Compound & Space group & Method & Result \\
\hline
Hf$_{2}$MnNi$_{2}$ & Immm, No. 71 & r²SCAN & volume of the conventional unit cell (Z = 2) 156.7 Å³; volume per atom 15.67 Å³ \\
vanadium (V) & Im$\bar{3}$m, No. 229 & HSE & volume of the conventional unit cell (2 atoms) 26.54 Å³ \\
GaN$_{3}$Sc$_{2}$ & I4/mmm, No. 139 & revTPSS & volume of the conventional unit cell (12 atoms) 131.5 Å³; volume per atom 10.96 Å³ \\
AlAs$_{5}$In$_{4}$ & Imm2, No. 44 & SG4 & volume of the conventional unit cell 538.4 Å³; number of formula units Z 2; volume per atom 26.92 Å³ \\
ordered Hf$_{0.25}$Zr$_{0.75}$O$_{2}$ & P$\bar{4}$m2, No. 115 & GGA-PBEsol & volume of the conventional unit cell 132.2 Å³; number of atoms in the cell 12 \\
FO$_{4}$RbTe & P$\bar{1}$, No. 2 & GGA-PBEsol & volume of the conventional unit cell (14 atoms) 264.5 Å³; volume per atom 18.89 Å³ \\
B$_{4}$LaNi$_{4}$ & P4$_{2}$/n, No. 86 & GGA-PBE & volume of the conventional unit cell 199.6 Å³; number of atoms in the cell 18 \\
Ge$_{2}$RhRuTh$_{2}$ & Imm2, No. 44 & r²SCAN & volume of the conventional unit cell (12 atoms) 258.2 Å³ \\
La3RhZn3Sn2 & P-62m & PET-MAD-S 1.6 (machine-learned potential) & volume of the conventional unit cell (Z = 1) 218.0 Å³ \\
Mg$_{2}$Pd$_{2}$Zn$_{3}$ & C2/m, No. 12 & r²SCAN & volume of the conventional unit cell 212.5 Å³; number of formula units Z 2 \\
Bi$_{7}$Ca$_{12}$GaGe$_{12}$O$_{48}$ & R$\bar{3}$, No. 148 & r2SCANh & volume of the conventional unit cell (hexagonal axes, Z = 3) 3192 Å³ \\
Mo$_{5}$Nb$_{2}$Ti & I4/mmm, No. 139 & BEEF-vdW & volume of the conventional unit cell (16 atoms) 261.7 Å³ \\